Computed values

| formula | symmetry | system | theory | remark | result |
|---|---|---|---|---|---|
| CrFe | No. 129 | - | DFT (r2SCAN) | - | largest sphere-integrated spin magnetic moment 2.72 μ_B |
| LiTl2U2S6 | No. 12 | - | r2SCAN+rVV10 | - | mean Bader effective charge QB of Li 0.91 e; mean Bader effective charge QB of Tl 0.64 e; mean Bader effective charge QB of U 2.14 e; mean Bader effective charge QB of S -1.08 e |
| W2IrRu | No. 139 | - | MACE-MPA-0 (machine-learned potential) | - | lowest zone-center optical phonon frequency (negative if imaginary) 91.47 cm⁻¹ |
| YHf2Pd9 | No. 123 | - | DFT (r2SCAN) | - | perceptual lightness L* 82; color coordinate a* -1; b* (CIELAB color) -3; CIELAB chroma C* 3 |
| CsMgAsCl6 | P312 | - | r2SCAN+rVV10 | - | me* 2.50 m_e |
| La15GdO24(110) | No. 5 | top layer O, then LaO, from the bulk band edges | hybrid DFT (HSE06) | - | surface ionization energy 5.2 eV |
| FeAu7 | No. 225 | - | MACE-MPA-0 (machine-learned potential) | - | volume per atom 18 Å3/atom |
| Y4ScCu5(101) | No. 123 | film thickness 13.3 Å | r2SCAN+SOC | doubtful: it includes the strain energy of another functional's geometry | E_surf 1.5 J/m^2 |